Computed values

| crystal | space group | system | theory | remark | magnetic-ion PDOS normalized to the total DOS at the poorer DMFT gap edge (0 when the gap is absent or determined by a wide band) [%] | electronic heat capacity coefficient by DMFT [mJ/(mol K²)] |
|---|---|---|---|---|---|---|
| Al1 Mn4 Ti5 | P4/m | double counting: fixed, bands: pbesol, kelvin: 600 | PBEsol+DMFT at 600 K with a fixed double counting | - | 0.00 | 40 |
| Bi2 Er6 Mn1 | P-62m | - | r2SCAN+DMFT at 600 K with a fixed double counting | 4f levels left out | 0.00 | 10.53 |
| Au1 Mo1 Ti2 | Fm-3m | double counting: fixed, bands: pbesol, kelvin: 600 | PBEsol+DMFT at 600 K with a fixed double counting | - | 0.00 | 10.88 |
| CaNi2SiH | Cmcm | - | PBEsol+DMFT at 600 K with a fixed double counting | - | 0.00 | 4.5 |
| Ni8 P1 Sr2 | Amm2 | - | PBEsol+DMFT at 600 K with a fixed double counting | - | 0.00 | 57 |
| La5Cu6 | Cmmm | - | r2SCAN+DMFT at 600 K with a fixed double counting | - | 0.00 | 25.0 |
| Nb1 Rh5 Ti6 | Immm | - | PBEsol+DMFT at 600 K with a fixed double counting | - | 0.00 | 20.6 |
| Nb4CoSi | P4/mcc | - | PBEsol+DMFT at 600 K with a fixed double counting | - | 0.00 | 14.94 |